DFT results

PBE gives C14 Laves phase TiFe2 (P63/mmc) a cell volume V (Z = 4) of 152.9 Å³ and a volume per atom of 12.74 Å³. r²SCAN gives Hg6PAs3 (R-3m) a cell volume V (hexagonal axes) of 791.6 Å³, a number of atoms in the cell of 30 and a volume per atom of 26.39 Å³. r²SCAN+U gives NaNi(SO₄)F·2H₂O (No. 11) a cell volume V (28 atoms) of 266.8 Å³. r²SCAN gives ScHfTi2As2 (I4mm) a cell volume V of 210.2 Å³ and a number of atoms in the cell of 12.